DFT results

DFT (r2SCAN) predicts that Y2Cu(SO4)2(TeO3)2 (P-1) has a largest local spin moment inside an integration sphere of 0.69 μ_B. r²SCAN+rVV10 gives CuSO₃ (C2/m, monoclinic) a largest local spin moment inside an integration sphere of 0.61 μ_B and an energy change from the most favourable altermagnetic order to the most favourable competing order of -15 meV per magnetic atom. r²SCAN+U gives NiZnAg₂F₆ (P1̄, triclinic) a largest local spin moment inside an integration sphere of 1.75 μ_B. r²SCAN+U gives BaCoO2Cl (Cmcm) a largest local spin moment inside an integration sphere of 1.73 μ_B. DFT (r2SCAN) predicts that CrV₈ (I4/mmm, tetragonal) has a largest local spin moment inside an integration sphere of 0.82 μ_B. DFT (r2SCAN) predicts that MnFeSn4 (I4/mcm) has a largest local spin moment inside an integration sphere of 3.83 μ_B and an energy change from the most favourable altermagnetic order to the most favourable competing order of -20 meV per magnetic atom. DFT (r2SCAN) predicts that CsPtS₂O₈ (P1̄, triclinic) has a largest local spin moment inside an integration sphere of 0.36 μ_B. DFT (r2SCAN) predicts that CuCoZr₄ (P4/mcc, tetragonal) has a largest local spin moment inside an integration sphere of 0.20 μ_B. DFT (r2SCAN) predicts that ScMnTlS₃ (Cmcm, orthorhombic) has a largest local spin moment inside an integration sphere of 3.90 μ_B. r²SCAN+rVV10 gives ScCe₂Rb₃Se₆ (C2/m, monoclinic) a largest local spin moment inside an integration sphere of 1.01 μ_B. r²SCAN+U+rVV10 gives Fe2(C2O4)(HPO4)2·2H2O (P-1) a largest local spin moment inside an integration sphere of 3.98 μ_B. r²SCAN+U+rVV10 gives V₃As₂O₉ (P4bm, tetragonal) a largest local spin moment inside an integration sphere of 0.72 μ_B and an energy change from the most favourable altermagnetic order to the most favourable competing order of -1.5 meV per magnetic atom.